Simulation summary

compound  symmetry  case  functional  isomer shift against InSb (Sb) [mm/s]  quadrupole coupling (Sb) [mm/s]  field gradient Vzz (Sb) [×10²¹ V/m²]  field gradient's asymmetry (Sb)
Cs3SbF8  P63mc  121Sb Mössbauer spectrum  r2SCAN  9.87  0.81  -1.84  0.00
YTiSbO6  P312  121Sb Mössbauer spectrum  r2SCAN  8.28  -1.15  2.62  0.00
CuSbOSe  Aem2  121Sb Mössbauer spectrum  r2SCAN  -6.21  9.13  -20.8  0.23
Pb2YbSbO6  C2/m  121Sb Mössbauer spectrum  r2SCAN  8.32  1.75  -4.00  0.22
Sr2Pd6Sb  C2/m  121Sb Mössbauer spectrum  r2SCAN  1.93  3.52  -8.02  0.70
Sc5Cu2Sb  I4/mcm  121Sb Mössbauer spectrum  r2SCAN  1.86  2.13  -4.86  0.00
Sr2ScSb2  Ibam  121Sb Mössbauer spectrum  r2SCAN+rVV10  1.49  -3.53  8.05  0.22
Ti8MoSb2  Immm  121Sb Mössbauer spectrum  r2SCAN  2.80  -1.84  4.19  0.70
BaSbO2I  Cmcm  121Sb Mössbauer spectrum  r2SCAN+rVV10  -3.58  11.42  -26.1  0.31
YCo4Sb2  P42/mnm  121Sb Mössbauer spectrum  r2SCAN  2.51  -4.71  10.8  0.74
LaGeSbO6  P312  121Sb Mössbauer spectrum  r2SCAN  8.06  -1.65  3.76  0.00
Ti2OsPdSb2  I-42d  121Sb Mössbauer spectrum  r2SCAN  2.66  1.26  -2.87  0.96
Pd9GaSb2  P4/mmm  121Sb Mössbauer spectrum  r2SCAN  0.45  -0.97  2.22  0.00
rock-salt gadolinium antimonide  -  121Sb Mössbauer spectrum  r2SCAN+rVV10  1.33  0.13  -0.29  0.00